Simulation summary

* Cr8CuMn3Se16 [R3m]: r2SCAN 3d orbital population per Cu atom (occupied states) 9.7, copper 3d band centre (filled states only, Fermi level at zero) -1.90 eV, 3d orbital population per Mn atom (occupied states) 5.3, manganese 3d band centre (filled states only, Fermi level at zero) -3.43 eV, 3d orbital population per Cr atom (occupied states) 4.7, chromium 3d band centre (filled states only, Fermi level at zero) -2.31 eV